* BaMoOF₄(001) surface (Pbcm), terminated by O over F, from the bulk band edges: r²SCAN+U E_vac − E_VBM 6.1 eV
* α-lanthanum metaborate(110) surface, terminated by O over O and B, from the bulk band edges: r2SCAN E_vac − E_VBM 7.7 eV
* Cu5Sc5O13 (P1), (211) surface, ending in O over O and 2 O, from the bulk band edges: r2SCAN E_vac − E_VBM 5.6 eV
* LaZnB₅O₁₀ (lanthanum zinc pentaborate) (P2₁/c), (10-1)-oriented surface, terminated by O over B (out of BO₂), 2 O (out of BO₂) and O, from the bulk band edges: r2SCAN E_vac − E_VBM 7.7 eV
* Dy₂Mo₂O₇(100) surface (I4₁/a), terminated by half a plane of O over half a plane of DyMo, half a plane of O and DyMoO₃, from the bulk band edges: HSE06 (remark: 4f levels left out) E_vac − E_VBM 4.1 eV
* BiTe₂ (C2/m), nanosheet, 1-layer: TM E_vac − E_VBM 4.9 eV
* Sc₂Te₃ (scandium(III) telluride) (C2/m), (010)-oriented surface, 6.1-Å-thick slab: r2SCAN E_vac − E_VBM 5.1 eV
* Rb₂Co₃S₄(110) surface (Ibam), terminated by Rb over 2 S, from the bulk band edges: HSE06 E_vac − E_VBM 5.0 eV
* Zn₄O₃S(001) surface (I-42m), terminated by half a plane of Zn over OS, from the bulk band edges: r2SCAN E_vac − E_VBM 5.7 eV
* BiGa₂S₄(110) surface (P4/nnc), terminated by half a plane of Bi over S, from the bulk band edges: HSE06 E_vac − E_VBM 5.9 eV
* Cs2HgCd2Te4 (Ibam), (001) surface: r²SCAN+rVV10 E_vac − E_VBM 3.1 eV
* PoS₂(0001) surface (R-3m): r²SCAN+D4 E_vac − E_VBM 6.7 eV